NaO12Pd7 (space group Im-3) | DFT (r2SCAN) | formation energy -0.57 eV/atom
C11H9Cl2NO5 (space group P-1) | r2SCAN+rVV10 | formation energy -0.39 eV/atom
Br8KNpSr2 (space group P2/m) | r2SCAN+rVV10 | formation energy -2.13 eV/atom
Pb5CdSe3S3 (space group P4/mmm) | DFT (r2SCAN) | formation energy -0.66 eV/atom